DFT results

HfNbTiZr (P4mm) by DFT-r2SCAN → C11 171 GPa, C12 77.0 GPa, C13 92.5 GPa, C33 141 GPa, C44 39.0 GPa, C66 41.3 GPa
Ni5TeZn (P4/mmm) by DFT-r2SCAN → C11 216 GPa, C12 108 GPa, C13 149 GPa, C33 219 GPa, C44 93.0 GPa, C66 81.8 GPa
O12Sr4Ta3V (Im-3m) by r2SCAN+U → C11 355 GPa, C12 82.1 GPa, C44 76.5 GPa
cobalt(II) pyrophosphate (Co2P2O7) (P-1) by r2SCAN+U → C44 73.4 GPa, C55 72.6 GPa, C66 79.8 GPa, C14 -8.4 GPa, C15 9.2 GPa, C16 3.6 GPa
Na8UO6 (R-3) by r2SCAN+rVV10 → C15 0.4 GPa
CoNbPd (Cmcm) by DFT-r2SCAN → C44 67.5 GPa, C55 100 GPa, C66 101 GPa
Ta4TiW5 (P4/mmm) by DFT-r2SCAN → C11 348 GPa, C12 193 GPa, C13 192 GPa, C33 335 GPa, C44 58.2 GPa, C66 62.0 GPa
AgInSSe (Cc) by r2SCAN+rVV10 → C46 -1.6 GPa
Y2Ni2Ga (Immm) by DFT-r2SCAN → C11 166 GPa, C12 71.9 GPa, C13 82.2 GPa, C22 157 GPa, C23 65.3 GPa, C33 133 GPa
As2Sb3SeY6 (C2/m) by r2SCAN+rVV10 → C46 -10.5 GPa
Na4Ga3Si3O12Cl (P-43n) by DFT-r2SCAN → C11 85.5 GPa, C12 47.4 GPa, C44 30.1 GPa
Hg5Se4S (R3m) by r2SCAN+rVV10 → C11 76.4 GPa, C12 45.7 GPa, C13 41.5 GPa, C33 81.9 GPa, C44 10.6 GPa, C14 -6.3 GPa
Ca2O8Sn2Ti (C2/m) by DFT-r2SCAN → C44 69.9 GPa, C55 53.7 GPa, C66 36.1 GPa, C15 -1.2 GPa, C25 -8.6 GPa, C35 -26.8 GPa
Co2MoZn (P4/mmm) by DFT-r2SCAN → C11 262 GPa, C12 89.2 GPa, C13 155 GPa, C33 204 GPa, C44 149 GPa, C66 97.2 GPa
PtRhW2 (P4/mmm) by DFT-r2SCAN → C11 452 GPa, C12 307 GPa, C13 208 GPa, C33 529 GPa, C44 200 GPa, C66 305 GPa
La2PPt7Rh (Amm2) by DFT-r2SCAN → C44 52.0 GPa, C55 70.6 GPa, C66 73.5 GPa
CaGeRhSi2 (I4mm) by DFT-r2SCAN → C11 118 GPa, C12 96.8 GPa, C13 84.7 GPa, C33 178 GPa, C44 42.0 GPa, C66 41.7 GPa
Ag2F8V (C2/m) by r2SCAN+rVV10 → C46 1.7 GPa
GeNiSn (F-43m) by DFT-r2SCAN → C11 161 GPa, C12 78.9 GPa, C44 28.9 GPa
In6Rh (P4/mmm) by DFT-r2SCAN (remark: elastically unstable) → C11 84.4 GPa, C12 46.6 GPa, C13 45.8 GPa, C33 69.3 GPa, C44 -5.0 GPa, C66 14.1 GPa
LiAlSi4O10 (P2/c) by DFT-r2SCAN → C44 48.1 GPa, C55 46.9 GPa, C66 35.9 GPa, C15 -8.7 GPa, C25 4.5 GPa, C35 34.3 GPa
Ti7O13 (P-1) by r2SCAN+U → C11 305 GPa, C12 132 GPa, C13 147 GPa, C22 346 GPa, C23 120 GPa, C33 329 GPa
Ba4OSSe2 (Imma) by r2SCAN+rVV10 → C11 68.0 GPa, C12 38.4 GPa, C13 25.6 GPa, C22 77.7 GPa, C23 19.3 GPa, C33 105 GPa
AsPSc4Te2 (P2/m) by DFT-r2SCAN → C11 151 GPa, C12 40.2 GPa, C13 51.3 GPa, C22 151 GPa, C23 51.4 GPa, C33 140 GPa
Tb3Tl5 (Cmcm) by DFT-r2SCAN → C11 95.5 GPa, C12 54.1 GPa, C13 43.8 GPa, C22 94.0 GPa, C23 36.5 GPa, C33 99.1 GPa
CoPtTi (Cmcm) by DFT-r2SCAN → C44 128 GPa, C55 97.1 GPa, C66 73.0 GPa
CuGeNO (Pmc21) by DFT-r2SCAN → C44 100 GPa, C55 20.2 GPa, C66 41.5 GPa
GdMoO5 (P21/c) by DFT-r2SCAN → C46 5.6 GPa
CaLa4Zn5 (P4/mmm) by DFT-r2SCAN → C11 68.4 GPa, C12 36.2 GPa, C13 32.8 GPa, C33 70.7 GPa, C44 32.7 GPa, C66 37.7 GPa
cryolite-type sodium hexafluorochromate(III) by r2SCAN+U → C46 -1.8 GPa
Bi4Cu2LaO12Sr3 (P1) by r2SCAN+rVV10 → C44 17.4 GPa, C55 28.5 GPa, C66 51.4 GPa, C14 -1.4 GPa, C15 1.0 GPa, C16 2.9 GPa
Ge3InSr2Zn4 (P-4m2) by DFT-r2SCAN → C11 102 GPa, C12 42.3 GPa, C13 36.0 GPa, C33 124 GPa, C44 32.4 GPa, C66 37.4 GPa